Calculated properties

Task: estimate the r2SCAN meta-GGA result for Ba3PaZr2O9 (space group P-3m1).
Answer: atomic volume 15.9 A^3/atom

Q: What does optPBE-vdW give for a (11-20)-oriented GaAuS2 surface (space group R-3m, No. 166) (t_film = 5.4 Å) (remark: doubtful: the cell's symmetry or starting geometry may have kept it from a lower structure)?
A: The surface electron affinity is 4.88 eV.

Task: estimate the DFT (PBEsol) result for a film, in (110) orientation, of RuV (approximately 8 Å thick, with Mn on the outermost Ru sites) (remark: doubtful).
Answer: WF 4.57 eV

Q: What does r2SCAN meta-GGA give for InSe2O5F (space group C2221)?
A: The vibrational Helmholtz energy A_vib at 50 K is 63 meV/atom, the vibrational Helmholtz energy A_vib at 100 K is 60 meV/atom, the vibrational Helmholtz energy A_vib at 200 K is 48 meV/atom, the vibrational Helmholtz energy A_vib at 298 K is 28 meV/atom, the vibrational Helmholtz energy A_vib at 600 K is -71 meV/atom and the vibrational Helmholtz energy A_vib at 1000 K is -257 meV/atom.

Task: estimate the HSE06+SOC result for orthorhombic antiperovskite Ca3SiO (space group Pnma, No. 62).
Answer: σa/τ (undoped, 300 K) 8.7e-06 ×10¹⁸ per Ω m s, σa/τ (undoped, 600 K) 0.013 ×10¹⁸ per Ω m s and σa/τ (undoped, 900 K) 0.18 ×10¹⁸ per Ω m s

Q: What does r2SCAN meta-GGA give for AuAg3S2 (space group R32, No. 155)?
A: The hull distance is 15 meV/atom, the E_coh per atom is 3.11 eV per atom, the ρ is 6.81 g/cc and the formation energy with SOC is -0.111 eV per atom.
Experiment gives AuAg3S2 (uytenbogaardtite, R-3c) a density of 8.45 g/cm³ (calculated from cell, X-ray).

Task: estimate the r2SCAN+SOC result for the neutral H(i) defect in AlZn8Pt6 (space group R-3, No. 148) (relative to the pure elements, supercell of 30 atoms) (remark: doubtful: it includes the strain energy of another functional's geometry).
Answer: defect formation enthalpy ΔHf 0.21 eV

Task: estimate the r2SCAN meta-GGA result for Hf3SnB (space group Cmcm).
Answer: theoretical VBM–CBM gap 0.00 eV

Task: estimate the r2SCAN with HSE06 band edges result for interstitial N in Zr3O3N2 (space group Cm) (remark: further charges may be stable).
Answer: (+3/+1) level relative to the valence band maximum 1.32 eV, (+3/+1) level's depth below the conduction band minimum 2.56 eV, (+1/0) level relative to the valence band maximum 1.41 eV, (+1/0) level's depth below the conduction band minimum 2.47 eV, (0/-1) level relative to the valence band maximum 1.83 eV and (0/-1) level's depth below the conduction band minimum 2.05 eV

Q: What does r2SCAN meta-GGA give for Ga2Ag2Mg3 (space group Immm, No. 71)?
A: The Drude plasma energy ħΩ_p is 6.29 eV, the rms electron group velocity at EF is 10.2 ×10⁵ m/s, the figure of merit ρ0λ is 13.6 ×10⁻¹⁶ Ω m², the lowest plasma frequency ωp is 5.31 eV, the maximum plasma frequency is 7.20 eV and the best-axis ρλ is 11.0 ×10⁻¹⁶ Ω m².

Q: What does r2SCAN+rVV10 give for Gd2H2I3Cl (space group P3m1, No. 156)?
A: The ΘCW is -15 K.

Q: What does r2SCAN+SOC give for p-type transport in Al2CaSi2 (space group P-3m1, No. 164) (remark: The undoped crystal's own electrons and holes change the coefficient by 10 μV/K or more up to 10²⁰ per cm³ at 300 K, up to 10²⁰ at 600 K and up to 10²¹ at 900 K, and the second set's often at heavier doping and lower temperature too. Those values, of which some even have their sign reversed, hang on the overlap, and on giving electrons and holes the same relaxation time. r2SCAN can close a real gap. HSE06 gives these bands no gap)?
A: The Seebeck coefficient (1e+18 cm⁻³ doping, 900 K) is -40 μV K⁻¹, the Seebeck coefficient (1e+19 cm⁻³ doping, 900 K) is -39 μV K⁻¹, the Seebeck coefficient (1e+20 cm⁻³ doping, 900 K) is -27 μV K⁻¹ and the Seebeck coefficient (1e+21 cm⁻³ doping, 900 K) is 56 μV K⁻¹.

Q: What does r2SCAN meta-GGA give for half-Heusler TbNiSb (space group F-43m) (at 600 K)?
A: The median mean free path of heat carriers is 13 nm, the median heat-carrier speed is 2.4 km/s and the median heat-carrier lifetime is 5.6 ps.

Task: estimate the r2SCAN+rVV10 result for ordered Rb0.5K0.5Br (space group R-3m, No. 166).
Answer: valence-band separation Ev1 − Ev2 0.00 eV

Task: estimate the r2SCAN meta-GGA result for ZnAg3Ca2 (space group Cm, No. 8).
Answer: elastic stiffness constant C11 74.9 GPa, elastic stiffness constant C12 45.1 GPa, elastic stiffness constant C13 39.7 GPa, elastic stiffness constant C22 88.9 GPa, elastic stiffness constant C23 46.4 GPa and elastic stiffness constant C33 74.4 GPa

Task: estimate the r2SCAN meta-GGA result for Zn2Ir (space group Cmcm, No. 63).
Answer: optical reflectivity R at 450 nm 47 %, optical reflectivity R at 550 nm 53 %, optical reflectivity R at 633 nm 56 % and optical reflectivity R at 650 nm 56 %